First-principles data

## K5CuSb2 (R-3m, no. 166)
r2SCAN + spin-orbit coupling results
remark: The undoped crystal's own electrons and holes change the coefficient by 10 μV/K or more up to 10¹⁸ per cm³ at 900 K, and the second set's often at heavier doping and lower temperature too. Those values hang on the gap, and on giving electrons and holes the same relaxation time. r2SCAN usually makes a gap too narrow. HSE06 gives these bands a gap of 1.34 eV
undoped Seebeck coefficient (900 K): -680 μV/K

## AgCuHgGeSe4 (I-4)
r2SCAN + spin-orbit coupling results
remark: The undoped crystal's own electrons and holes change the coefficient by 10 μV/K or more up to 10¹⁹ per cm³ at 300 K, up to 10²⁰ at 600 K and up to 10²⁰ at 900 K, and the second set's often at heavier doping and lower temperature too. Those values, of which some even have their sign reversed, hang on the gap, and on giving electrons and holes the same relaxation time. r2SCAN can close a real gap
undoped Seebeck coefficient (300 K): -64 μV/K
undoped Seebeck coefficient (600 K): -57 μV/K
undoped Seebeck coefficient (900 K): -71 μV/K

## PrP (Fm-3m)
r2SCAN + spin-orbit coupling results
remark: The undoped crystal's own electrons and holes change the coefficient by 10 μV/K or more up to 10²⁰ per cm³ at 300 K, up to 10²¹ at 600 K and up to 10²¹ at 900 K, and the second set's often at heavier doping and lower temperature too. Those values, of which some even have their sign reversed, hang on the overlap, and on giving electrons and holes the same relaxation time. r2SCAN can close a real gap. In the DFT code and without spin-orbit coupling, HSE06 gives these bands no gap
undoped Seebeck coefficient (300 K): -4 μV/K
undoped Seebeck coefficient (600 K): -8 μV/K
undoped Seebeck coefficient (900 K): -9 μV/K

## NbP (niobium phosphide) (I4_1md, no. 109)
HSE06 + spin-orbit coupling results
undoped Seebeck coefficient (300 K): -19 μV/K
undoped Seebeck coefficient (600 K): -10 μV/K
undoped Seebeck coefficient (900 K): -9 μV/K

## YBiO4 (P2_1/c, no. 14)
r2SCAN + spin-orbit coupling results
remark: The undoped crystal's own electrons and holes change the coefficient by 10 μV/K or more up to 10¹⁸ per cm³ at 900 K, and the second set's often at heavier doping and lower temperature too. Those values hang on the gap, and on giving electrons and holes the same relaxation time. r2SCAN usually makes a gap too narrow. HSE06 gives these bands a gap of 2.29 eV; The holes are so heavy that they may hop rather than move in bands, which the calculation assumes
undoped Seebeck coefficient (best conducting, 900 K): -642 μV/K
undoped Seebeck coefficient (second, 900 K): -734 μV/K
undoped Seebeck coefficient (third, 900 K): -735 μV/K

## Au3GeP7 (P2_1/m, no. 11)
r2SCAN + spin-orbit coupling results
remark: The undoped crystal's own electrons and holes change the coefficient by 10 μV/K or more up to 10²⁰ per cm³ at 300 K, up to 10²¹ at 600 K and up to 10²¹ at 900 K, and the second set's often at heavier doping and lower temperature too. Those values hang on the overlap, and on giving electrons and holes the same relaxation time. r2SCAN can close a real gap. HSE06 gives these bands no gap
undoped Seebeck coefficient (best conducting, 300 K): 47 μV/K
undoped Seebeck coefficient (best conducting, 600 K): 65 μV/K
undoped Seebeck coefficient (best conducting, 900 K): 73 μV/K
undoped Seebeck coefficient (second, 300 K): -36 μV/K
undoped Seebeck coefficient (second, 600 K): -66 μV/K
undoped Seebeck coefficient (second, 900 K): -85 μV/K

## RbAuBr3 (C2/m)
r2SCAN + spin-orbit coupling results
remark: The undoped crystal's own electrons and holes change the coefficient by 10 μV/K or more up to 10¹⁹ per cm³ at 600 K and up to 10²⁰ at 900 K, and the second set's often at heavier doping and lower temperature too. Those values, of which some even have their sign reversed, hang on the gap, and on giving electrons and holes the same relaxation time. r2SCAN usually makes a gap too narrow. HSE06 gives these bands a gap of 0.76 eV
undoped Seebeck coefficient (300 K): -208 μV/K
undoped Seebeck coefficient (600 K): -107 μV/K
undoped Seebeck coefficient (900 K): -77 μV/K

## Sr6GaN5 (P63/mcm)
r2SCAN + spin-orbit coupling results
remark: The undoped crystal's own electrons and holes change the coefficient by 10 μV/K or more up to 10¹⁹ per cm³ at 600 K and up to 10²⁰ at 900 K, and the second set's often at heavier doping and lower temperature too. Those values, of which some even have their sign reversed, hang on the gap, and on giving electrons and holes the same relaxation time. r2SCAN usually makes a gap too narrow. HSE06 gives these bands a gap of 1.17 eV
undoped Seebeck coefficient (300 K): -717 μV/K
undoped Seebeck coefficient (600 K): -414 μV/K
undoped Seebeck coefficient (900 K): -308 μV/K

## Hg3SeS2 (Cmc21)
r2SCAN + spin-orbit coupling results
remark: The undoped crystal's own electrons and holes change the coefficient by 10 μV/K or more up to 10¹⁹ per cm³ at 300 K, up to 10²⁰ at 600 K and up to 10²⁰ at 900 K, and the second set's often at heavier doping and lower temperature too. Those values, of which some even have their sign reversed, hang on the gap, and on giving electrons and holes the same relaxation time. r2SCAN can close a real gap. HSE06 gives these bands a gap of 0.23 eV
undoped Seebeck coefficient (300 K): -60 μV/K
undoped Seebeck coefficient (600 K): -59 μV/K
undoped Seebeck coefficient (900 K): -58 μV/K

## Bi4O4Se3 (Amm2, no. 38)
HSE06 + spin-orbit coupling results
undoped Seebeck coefficient (a, 600 K): 348 μV/K
undoped Seebeck coefficient (a, 900 K): 242 μV/K
undoped Seebeck coefficient (b, 600 K): 345 μV/K
undoped Seebeck coefficient (b, 900 K): 201 μV/K
undoped Seebeck coefficient (c, 600 K): -747 μV/K
undoped Seebeck coefficient (c, 900 K): -548 μV/K

## Cu2CdSiSe4 (I-42m, no. 121)
r2SCAN + spin-orbit coupling results
remark: The undoped crystal's own electrons and holes change the coefficient by 10 μV/K or more up to 10¹⁹ per cm³ at 900 K, and the second set's often at heavier doping and lower temperature too. Those values hang on the gap, and on giving electrons and holes the same relaxation time. r2SCAN usually makes a gap too narrow. HSE06 gives these bands a gap of 1.45 eV
undoped Seebeck coefficient (600 K): -433 μV/K
undoped Seebeck coefficient (900 K): -280 μV/K

## InSiTe3 (P-31m, no. 162)
HSE06 + spin-orbit coupling results
undoped Seebeck coefficient (a, 600 K): 77 μV/K
undoped Seebeck coefficient (a, 900 K): -64 μV/K
undoped Seebeck coefficient (c, 600 K): -506 μV/K
undoped Seebeck coefficient (c, 900 K): -318 μV/K